DFT results

orthorhombic NiHf₃C (Cmcm); PBEsol+DMFT; Sommerfeld coefficient γ 8.585 mJ/(mol K²)
monoclinic Al₂S₃ (Cc); r²SCAN; vib. entropy (50 K) 9.0 J/(mol K); vib. entropy (100 K) 32.0 J/(mol K); vib. entropy (200 K) 79.5 J/(mol K); vib. entropy (298 K) 118.0 J/(mol K); vib. entropy (600 K) 196.5 J/(mol K); vib. entropy (1000 K) 258.5 J/(mol K) [observed: Al2S3 (P61): standard entropy 116.9 J/(mol K) (single crystal, 298 K)]
monoclinic FeSc₂Si₂ (C2/m); r²SCAN; energy above the convex hull 0.0 meV atom⁻¹; DOS at EF 0.39 per eV per atom; bare Sommerfeld coefficient 4.60 mJ/(mol K²); calculated density 4.07 g/cm^3
rhombohedral RbBO₂ (R3̄c); r²SCAN; Cv(50 K) 24.0 J/(mol K); Cv(100 K) 40.8 J/(mol K); Cv(200 K) 55.6 J/(mol K); Cv(298 K) 66.0 J/(mol K); Cv(600 K) 84.4 J/(mol K); Cv(1000 K) 92.8 J/(mol K) [observed: heat capacity 74.1 J/(mol K) (298 K)]
cubic Cu₃Li₄NaF₁₂ (Im3̄); r²SCAN; energy above the convex hull 27 meV atom⁻¹; cohesive energy Ec 3.93 eV per atom; DOS at EF 0.76 per eV per atom; bare Sommerfeld coefficient 36.0 mJ/(mol K²); calculated density 3.92 g/cm^3
Na2AmSe3 (C2/m); r²SCAN+rVV10; energy above the convex hull 45 meV atom⁻¹; cohesive energy Ec 3.59 eV per atom; DOS at EF 0.35 per eV per atom; bare Sommerfeld coefficient 4.98 mJ/(mol K²); calculated density 5.69 g/cm^3; SOC-corrected formation energy -1.464 eV per atom
cubic GaRhCoHf (F4̄3m); r²SCAN; energy above the convex hull 14 meV atom⁻¹; cohesive energy Ec 5.55 eV per atom; DOS at EF 0.28 per eV per atom; bare Sommerfeld coefficient 2.64 mJ/(mol K²); calculated density 11.65 g/cm^3; SOC-corrected formation energy -0.707 eV per atom
amorphous indium magnesium oxide (In₀.₉₁Mg₀.₀₉O₁.₄₅₅); r²SCAN+rVV10 (remark: a learned potential made the glass); vibrational entropy S_vib at room temperature 2.66 k_B per atom; ZPVE 60.3 meV atom⁻¹
monoclinic AuPd₆Ba₂P (C2/m); r²SCAN; energy above the convex hull 27 meV atom⁻¹; cohesive energy Ec 4.20 eV per atom; DOS at EF 0.30 per eV per atom; bare Sommerfeld coefficient 7.1 mJ/(mol K²); calculated density 8.74 g/cm^3; SOC-corrected formation energy -0.655 eV per atom
amorphous tantalum titanium lanthanum oxide (Ti/(Ta+Ti+La) = 0.26, La/(Ta+Ti+La) = 0.13); r²SCAN+rVV10 (remark: a learned potential made the glass); vibrational entropy S_vib at room temperature 2.44 k_B per atom; ZPVE 70.7 meV atom⁻¹
orthorhombic Cd₂Au₂AgMgY₃ (Amm2); r²SCAN; energy above the convex hull 0.0 meV atom⁻¹; cohesive energy Ec 3.51 eV per atom; DOS at EF 0.72 per eV per atom; bare Sommerfeld coefficient 15.21 mJ/(mol K²); calculated density 8.29 g/cm^3; SOC-corrected formation energy -0.653 eV per atom
tetragonal SnRh₂Y (P4/mmm); r²SCAN; cohesive energy Ec 5.34 eV per atom; DOS at EF 0.56 per eV per atom; bare Sommerfeld coefficient 5.28 mJ/(mol K²); calculated density 9.49 g/cm^3; SOC-corrected formation energy -0.774 eV per atom
tetragonal ZrOTe (P4/nmm); r²SCAN+rVV10; vib. entropy (50 K) 8.7 J/(mol K); vib. entropy (100 K) 28.2 J/(mol K); vib. entropy (200 K) 60.9 J/(mol K); vib. entropy (298 K) 85.2 J/(mol K); vib. entropy (600 K) 133.5 J/(mol K); vib. entropy (1000 K) 170.7 J/(mol K)
orthorhombic HgKI₃ (Pna2₁); r²SCAN+rVV10; Cv(50 K) 87.0 J/(mol K); Cv(100 K) 111.5 J/(mol K); Cv(200 K) 121.0 J/(mol K); Cv(298 K) 123.0 J/(mol K); Cv(600 K) 124.5 J/(mol K); Cv(1000 K) 124.5 J/(mol K)
amorphous silicon aluminum oxide (Si₀.₈₇Al₀.₁₃O₁.₉₃₅); r²SCAN+rVV10 (remark: a learned potential made the glass; the cells have voids); vibrational entropy S_vib at room temperature 1.67 k_B per atom; ZPVE 103 meV atom⁻¹
Fe2Se3 (R-3); PBEsol+DMFT; Sommerfeld coefficient γ 34.520 mJ/(mol K²)
YbPu(BO3)2 (R-3); r²SCAN+U; energy above the convex hull 20 meV atom⁻¹; DOS at EF 0.79 per eV per atom; bare Sommerfeld coefficient 18.5 mJ/(mol K²); calculated density 7.22 g/cm^3; density of states at the Fermi level with spin-orbit coupling 0.86 per eV per atom
trigonal SiC₃ (P31m); r²SCAN; linear CTE α_avg (300 K) 1.949 ×10⁻⁶ K⁻¹; average Grüneisen parameter at room temperature 0.771; Cp(300 K) 43.36 J/(mol K); S_298.15 22.820 J/(mol K)
orthorhombic Rh₂Sc₇Se₂ (Imm2); r²SCAN; energy above the convex hull 0.0 meV atom⁻¹; cohesive energy Ec 5.10 eV per atom; DOS at EF 0.66 per eV per atom; bare Sommerfeld coefficient 16.9 mJ/(mol K²); calculated density 5.06 g/cm^3
hexagonal GaCo₄La (P6̄m2); r²SCAN; energy above the convex hull 160 meV atom⁻¹; cohesive energy Ec 4.35 eV per atom; DOS at EF 0.90 per eV per atom; bare Sommerfeld coefficient 12.66 mJ/(mol K²); calculated density 8.10 g/cm^3
orthorhombic Au₃Ti (Pmmn); r²SCAN; energy above the convex hull 17 meV atom⁻¹; cohesive energy Ec 4.10 eV per atom; DOS at EF 0.33 per eV per atom; bare Sommerfeld coefficient 3.12 mJ/(mol K²); calculated density 15.65 g/cm^3; SOC-corrected formation energy -0.387 eV per atom
hexagonal Rh₂Cs₃F₉ (P6₃/mmc); r²SCAN; vib. entropy (50 K) 84 J/(mol K); vib. entropy (100 K) 185 J/(mol K); vib. entropy (200 K) 343 J/(mol K); vib. entropy (298 K) 456 J/(mol K); vib. entropy (600 K) 682 J/(mol K); vib. entropy (1000 K) 855 J/(mol K)
InTaS2 (P-6m2); r²SCAN, quasi-harmonic to first order, at constant pressure, with the electrons' part, if any; heat capacity at constant pressure at room temperature (r2SCAN) 92.8 J/(mol K)
CdAlSbS (R3m); r²SCAN+rVV10; Cv(50 K) 32.8 J/(mol K); Cv(100 K) 58.4 J/(mol K); Cv(200 K) 82.8 J/(mol K); Cv(298 K) 91.2 J/(mol K); Cv(600 K) 97.6 J/(mol K); Cv(1000 K) 98.8 J/(mol K)